Computed values

Formula	Space group	Functional	Remark	Result
Al2O3-TiO2-SiO2-ZnO glass (27.9 mol% TiO2, 16.2 mol% SiO2 and 8.8 mol% ZnO, balance Al2O3)	-	r2SCAN+rVV10	a learned potential made the glass	density 3.321 g/cm³; Young's modulus 136.215 GPa; mean coordination of the cations 4.689; mean bond length 1.832 Å; formation energy -3.119 eV/atom
Ba2Au4SnBi3	P-4m2	r2SCAN+rVV10	-	density 10.8 g/cm³
ordered Hf1.5Zr0.5NiGa3	#160	r2SCAN	-	density 10.18 g/cm³; mean distance to the nearest neighbour 2.659 Å; lattice constant a 5.186 Å; lattice constant c 24.42 Å; mean distance from Hf to its 16 nearest neighbours 3.034 Å; mean distance from Zr to its 16 nearest neighbours 3.038 Å
ScLiSi2O6 clinopyroxene	#14	r2SCAN	-	density 3.08 g/cm³